Task: estimate the r2SCAN+rVV10 result for K2SiSeS2 [C2/m].
Answer: mean electron mass 0.88 electron masses

Q: What does SevenNet-l3i5 (machine-learned potential) give for gold substituting for boron (Au_B) (6-fold site) in magnesium tetraboride [Pnma, #62] (1 in 32)?
A: The substitution energy is 3.06 eV.

Q: What does DFT-HSE06 give for PbCr3(BO3)4 [R32, #155]?
A: The computed least direct gap is 0.75 eV.

Task: estimate the the study of a defect (r2SCAN+rVV10, against HSE06's band edges, with one trapped carrier's self-interaction removed) result for Cd on As's site in monoclinic As2Se3 [P21/c].
Answer: defect's formation energy in mid-gap, under the growth that favours it 0.98 eV

Q: What does r2SCAN+rVV10 give for Li2MgSnBr6 [R3, #146]?
A: The field gradient Vzz (Mg) is 0.062 ×10²¹ V/m², the field gradient's asymmetry (Mg) is 0.00, the quadrupole coupling size (Mg) is 0.298 MHz, the highest NQR line (Mg) is 0.090 MHz, the field gradient Vzz (Sn) is 0.98 ×10²¹ V/m² and the field gradient's asymmetry (Sn) is 0.00.

Task: estimate the HSE06 + spin-orbit coupling result for holes in anti-Ruddlesden–Popper Ba4As2O [I4/mmm, #139].
Answer: highest power factor over relaxation time (with a coefficient of at least 100 microvolt per K, 300 K) 3.4 ×10¹⁰ W/(m K² s)

Task: estimate the r2SCAN+rVV10 result for BaAgBr3 [C2/m, #12].
Answer: energy above hull 59 meV/atom, cohesive energy 3.62 eV/atom and density 4.90 g/cm³

Task: estimate the DFT-r2SCAN result for GeIrTe [P21/c].
Answer: field gradient Vzz (Ge) -19.0 ×10²¹ V/m², field gradient's asymmetry (Ge) 0.38, quadrupole coupling size (Ge) 90.1 MHz, highest NQR line (Ge) 14.8 MHz, field gradient Vzz (Te) -10.5 ×10²¹ V/m² and field gradient's asymmetry (Te) 0.45

Q: What does DFT-r2SCAN give for arsenic substituting for tungsten (As_W) in amorphous W25O75 (at.%) (mean over sites) (remark: the same calculation in HSE06 failed its lab check; a learned potential made the glass)?
A: The transition level above valence band (0/-1) is 0.41 eV, the transition level above valence band (-1/-2) is 2.76 eV, the transition level above valence band (-2/-3) is 2.01 eV and the transition level above valence band (-1/-3) is 2.38 eV.

Q: What does DFT-r2SCAN give for Zr5NbZn4 [P4/mmm, #123]?
A: The mean Bader charge (Zr) is 1.01 e, the mean Bader charge (Nb) is -0.76 e and the mean Bader charge (Zn) is -1.08 e.

Q: What does r2SCAN+SOC give for Ba2IrO4 [I4/mmm, #139]?
A: The density of states within about 0.2 eV of the Fermi level is 0.441 states/eV per atom.

Q: What does DFT-r2SCAN give for Fe3Ge2 [R-3m, #166]?
A: The rms displacement along one axis at 298 K (Fe) is 0.070 Å and the rms displacement along one axis at 298 K (Ge) is 0.077 Å.

Q: What does DFT-HSE06 give for Al on Ga's site next to C on O's site in β-Ga2O3 [C2/m] (remark: Al_Ga–C_O(+2) has rearranged away from the named sites; the host may rearrange around Al_Ga–C_O(+2))?
A: The metastable transition level above valence band (+3/+2) is 2.31 eV, the metastable transition level below conduction band (+3/+2) is 1.88 eV, the metastable transition level above valence band (+2/+1) is 2.68 eV and the metastable transition level below conduction band (+2/+1) is 1.51 eV.

Task: estimate the r2SCAN+rVV10 result for Rb2MnSnTe4 [Fddd].
Answer: sizes of spin moments (with spin-orbit coupling, Mn) 4.37 μB

Task: estimate the DFT-r2SCAN result for Rb2K2V2O7 [C2/m, #12].
Answer: mean electron mass 4.70 electron masses

Task: estimate the DFT-PBEsol result for MgPtO3 [Cmcm, #63].
Answer: static permittivity 19.8

Q: What does HSE06 + spin-orbit coupling give for Cd2Sn2As3P [C2, #5]?
A: The undoped Seebeck coefficient (best conducting, 300 K) is -556 μV/K, the undoped Seebeck coefficient (best conducting, 600 K) is -311 μV/K, the undoped Seebeck coefficient (best conducting, 900 K) is -201 μV/K, the undoped Seebeck coefficient (second, 300 K) is -700 μV/K, the undoped Seebeck coefficient (second, 600 K) is -343 μV/K and the undoped Seebeck coefficient (second, 900 K) is -220 μV/K.

Q: What does r2SCAN+rVV10 give for La4GaTeS2 [P2/m, #10]?
A: The plasma frequency is 2.65 eV, the rms Fermi velocity is 3.82 ×10⁵ m/s, the resistivity times mean free path is 28.9 ×10⁻¹⁶ Ω m², the lowest plasma frequency is 2.37 eV, the highest plasma frequency is 3.04 eV and the resistivity times mean free path along best axis is 23.4 ×10⁻¹⁶ Ω m².

Q: What does DFT-r2SCAN give for the KCuSn3(103) surface [I4mm, #107]?
A: The surface energy is 0.47 J/m².

Task: estimate the r2SCAN + spin-orbit coupling result for Zr2FeAu [P4/mmm, #123].
Answer: magnetic anisotropy constant -0.90 MJ/m³ and magnetic anisotropy energy -0.41 meV per magnetic atom

Q: What does DFT-PBEsol give for Si3C [P-3m1, #164] (+2% uniaxial strain along [11-20])?
A: The volume is 14.6 Å³ per atom.

Task: estimate the r2SCAN+rVV10 result for NiB(111)/cubic La2O3(110) (remark: this method failed a lab check: work of separation).
Answer: work of separation 1.70 J/m²

Q: What does DFT-r2SCAN give for Pr3GeO5(PO4) [P2_1/c, #14]?
A: The bulk modulus is 110 GPa.

Task: estimate the r2SCAN+rVV10 result for AgCdGaTe3 [Cm, #8].
Answer: hole mass (along b) 0.16 m_e, hole mass (along c) 0.87 m_e and hole mass (normal to the bc plane) 34 m_e